First-principles data

At the r²SCAN+rVV10 level, tetragonal Cd2SeS (No. 115) shows a constant-volume heat capacity (Cv, 50 K) of 39.6 J/(mol K), a constant-volume heat capacity (Cv, 100 K) of 67.6 J/(mol K), a constant-volume heat capacity (Cv, 200 K) of 88.4 J/(mol K), a constant-volume heat capacity (Cv, 298 K) of 94.4 J/(mol K), a constant-volume heat capacity (Cv, 600 K) of 98.4 J/(mol K) and a constant-volume heat capacity (Cv, 1000 K) of 99.2 J/(mol K).
At the PBEsol+DMFT level, orthorhombic PdPtGe2 (No. 31) shows a linear specific heat coefficient γ of 2.396 mJ/(mol K²).
According to PBEsol+DMFT, monoclinic PtNiSrGe (No. 10) (SL with (m, n) = (1, 1)) has a linear specific heat coefficient γ of 6.212 mJ/(mol K²).
According to r²SCAN, CsCl-type CdYb has a ΔE_hull of 0.0 meV/atom, an atomisation energy per atom of 1.96 eV atom⁻¹, a γ_band of 4.94 mJ/(mol K²), a density of 9.04 g cm⁻³ and a formation enthalpy with spin-orbit coupling of -0.417 eV atom⁻¹.
At the r²SCAN level, trigonal InLaSr (No. 156) shows a ΔE_hull of 73 meV/atom, an atomisation energy per atom of 3.14 eV atom⁻¹, a DOS at EF of 0.20 per eV per atom, a γ_band of 1.41 mJ/(mol K²) and a density of 5.33 g cm⁻³.
According to r²SCAN, orthorhombic Sc3BO6 (No. 36) has a constant-volume heat capacity (Cv, 50 K) of 10 J/(mol K), a constant-volume heat capacity (Cv, 100 K) of 48 J/(mol K), a constant-volume heat capacity (Cv, 200 K) of 124 J/(mol K), a constant-volume heat capacity (Cv, 298 K) of 169 J/(mol K), a constant-volume heat capacity (Cv, 600 K) of 223 J/(mol K) and a constant-volume heat capacity (Cv, 1000 K) of 239 J/(mol K).
According to r²SCAN+U+rVV10, orthorhombic CuAgTl2Cl5 (No. 36) has a ΔE_hull of 45 meV/atom, a DOS at EF of 0.54 per eV per atom, a γ_band of 11.43 mJ/(mol K²), a density of 5.70 g cm⁻³ and a formation enthalpy with spin-orbit coupling of -0.831 eV atom⁻¹.
At the PBEsol+DMFT level, CoNiB2 (Pmn21) shows a linear specific heat coefficient γ of 4.196 mJ/(mol K²).
At the PBEsol+DMFT level, Zr2Ti2C3 (C2/m) (+4.5% shear strain between [001] and [010]) shows a linear specific heat coefficient γ of 7.476 mJ/(mol K²).
At the r²SCAN level, tetragonal Zr2Sb (No. 139) shows a phonon contribution to the entropy (T = 50 K) of 11.1 J/(mol K), a phonon contribution to the entropy (T = 100 K) of 37.2 J/(mol K), a phonon contribution to the entropy (T = 200 K) of 79.2 J/(mol K), a phonon contribution to the entropy (T = 298 K) of 107.1 J/(mol K), a phonon contribution to the entropy (T = 600 K) of 158.1 J/(mol K) and a phonon contribution to the entropy (T = 1000 K) of 195.9 J/(mol K).
According to r²SCAN, Sc2NiAu (Fm-3m) has a ΔE_hull of 45 meV/atom, an atomisation energy per atom of 4.65 eV atom⁻¹, a DOS at EF of 0.70 per eV per atom, a γ_band of 6.64 mJ/(mol K²), a density of 8.14 g cm⁻³ and a formation enthalpy with spin-orbit coupling of -0.645 eV atom⁻¹.
According to r²SCAN, Ba4Mg3Ag2 (C2/m) has a ΔE_hull of 41 meV/atom, an atomisation energy per atom of 2.24 eV atom⁻¹, a DOS at EF of 0.76 per eV per atom, a γ_band of 16.20 mJ/(mol K²) and a density of 4.08 g cm⁻³.
At the r²SCAN+rVV10 level, glassy silicon magnesium calcium oxynitride (Si0.64Mg0.27Ca0.09O1.133N0.338) (remark: a learned potential made the glass) shows a vibrational entropy at 300 K of 1.71 k_B per atom and a zero-point energy per atom of 95.8 meV/atom.
Measurements on Pt0.5Ni0.5 (alloy, disordered fcc, Fm-3m) find a Sommerfeld coefficient of 12.81 mJ/(mol K²) (polycrystal, disordered, low-temperature specific heat). At the PBEsol+DMFT level, PtNi (R-3m) shows a linear specific heat coefficient γ of 24.10 mJ/(mol K²).
According to a learned potential, harmonic, at constant volume, without any electrons' part, on a structure that the potential relaxed and DFT didn't, RbKFe2Si2O8 (P21) has a harmonic heat capacity at 298 K by a learned potential of 249 J/(mol K).
According to r²SCAN, hexagonal CuScGe (No. 189) has a phonon contribution to the entropy (T = 50 K) of 6.3 J/(mol K), a phonon contribution to the entropy (T = 100 K) of 27.6 J/(mol K), a phonon contribution to the entropy (T = 200 K) of 66.6 J/(mol K), a phonon contribution to the entropy (T = 298 K) of 93.6 J/(mol K), a phonon contribution to the entropy (T = 600 K) of 144.0 J/(mol K) and a phonon contribution to the entropy (T = 1000 K) of 181.8 J/(mol K).
At the r²SCAN level, TiCuP2 (P4/nmm) shows a ΔE_hull of 75 meV/atom, an atomisation energy per atom of 4.49 eV atom⁻¹, a DOS at EF of 0.35 per eV per atom, a γ_band of 3.24 mJ/(mol K²) and a density of 5.30 g cm⁻³.
At the r²SCAN level, monoclinic InAu6Cu5 (No. 10) shows a ΔE_hull of 27 meV/atom, an atomisation energy per atom of 3.60 eV atom⁻¹, a DOS at EF of 0.29 per eV per atom, a γ_band of 8.2 mJ/(mol K²), a density of 14.57 g cm⁻³ and a formation enthalpy with spin-orbit coupling of -0.075 eV atom⁻¹.
At the r²SCAN level, hexagonal NiZrAs (No. 194) shows a ΔE_hull of 1 meV/atom, an atomisation energy per atom of 5.37 eV atom⁻¹, a DOS at EF of 0.68 per eV per atom, a γ_band of 4.80 mJ/(mol K²) and a density of 7.79 g cm⁻³.
At the r²SCAN level, orthorhombic Pt6Pd5Fe (No. 65) shows a ΔE_hull of 4 meV/atom, an atomisation energy per atom of 5.07 eV atom⁻¹, a DOS at EF of 0.94 per eV per atom, a γ_band of 26.5 mJ/(mol K²), a density of 16.32 g cm⁻³ and a formation enthalpy with spin-orbit coupling of -0.125 eV atom⁻¹.
According to PBEsol+DMFT, the (110) surface of Mg3Rh2Cu (P4/mmm) (8.9 Å film) has a linear specific heat coefficient γ of 8.748 mJ/(mol K²).
According to r²SCAN, trigonal Mg2CaBaGe2 (No. 164) has a phonon contribution to the entropy (T = 50 K) of 31.8 J/(mol K), a phonon contribution to the entropy (T = 100 K) of 86.4 J/(mol K), a phonon contribution to the entropy (T = 200 K) of 169.8 J/(mol K), a phonon contribution to the entropy (T = 298 K) of 224.4 J/(mol K), a phonon contribution to the entropy (T = 600 K) of 326.4 J/(mol K) and a phonon contribution to the entropy (T = 1000 K) of 402.0 J/(mol K).
According to PBEsol+DMFT, tetragonal VTiC (No. 129) has a linear specific heat coefficient γ of 7.737 mJ/(mol K²).
At the harmonic phonons (r²SCAN+U, with PBEsol+U's Born charges) level, monoclinic VCaSiO5 (No. 14) shows an ω_upper/ω_lower of the lowest-lying phonon gap (r2SCAN+U, 1 if none) of 1.09, a zero-point vibrational energy (ZPVE) calculated with r2SCAN+U of 81.9 meV/atom, a phonon entropy at 298 K calculated with r²SCAN+U of 126.4 J/(mol K) and a harmonic lattice specific heat at T = 298 K at the r²SCAN+U level of 138.4 J/(mol K).
According to r²SCAN, cubic Ru2ZrSi (No. 225) has a softest optical mode frequency at q = 0 (negative if unstable) of 218.4 cm-1, a mean linear expansion coefficient α at 300 K of 6.957 10⁻⁶/K, a mode-averaged Grüneisen parameter at T = 300 K of 1.936, a Cp at 300 K of 92.04 J/(mol K) and an entropy at 298.15 K of 106.20 J/(mol K).
According to r²SCAN+rVV10, Y2CuSiI2 (P3m1) has a ΔE_hull of 0.0 meV/atom, an atomisation energy per atom of 4.61 eV atom⁻¹, a DOS at EF of 0.47 per eV per atom, a γ_band of 6.66 mJ/(mol K²), a density of 5.33 g cm⁻³ and a formation enthalpy with spin-orbit coupling of -1.181 eV atom⁻¹.
At the PBEsol+DMFT level, Ta2V2CN3 (P3m1) shows a linear specific heat coefficient γ of 8.840 mJ/(mol K²).
At the r²SCAN level, Sc5MgZn6 (Immm) shows a ΔE_hull of 12 meV/atom, an atomisation energy per atom of 2.93 eV atom⁻¹, a DOS at EF of 0.59 per eV per atom, a γ_band of 16.7 mJ/(mol K²) and a density of 4.87 g cm⁻³.
At the r²SCAN level, tetragonal WGe2 (No. 139) shows a phonon contribution to the entropy (T = 50 K) of 5.4 J/(mol K), a phonon contribution to the entropy (T = 100 K) of 26.7 J/(mol K), a phonon contribution to the entropy (T = 200 K) of 66.0 J/(mol K), a phonon contribution to the entropy (T = 298 K) of 93.3 J/(mol K), a phonon contribution to the entropy (T = 600 K) of 143.7 J/(mol K) and a phonon contribution to the entropy (T = 1000 K) of 181.5 J/(mol K).
According to r²SCAN+rVV10, monoclinic ScY5Sb6 (No. 12) has a ΔE_hull of 10 meV/atom, an atomisation energy per atom of 4.91 eV atom⁻¹, a DOS at EF of 0.12 per eV per atom, a γ_band of 3.2 mJ/(mol K²), a density of 5.85 g cm⁻³ and a formation enthalpy with spin-orbit coupling of -1.350 eV atom⁻¹.
At the PBEsol+DMFT level, orthorhombic W2MoZrN2 (No. 38) shows a linear specific heat coefficient γ of 8.700 mJ/(mol K²).
At the PBEsol+DMFT level, tetragonal FeLaC (No. 129) shows a linear specific heat coefficient γ of 10.137 mJ/(mol K²).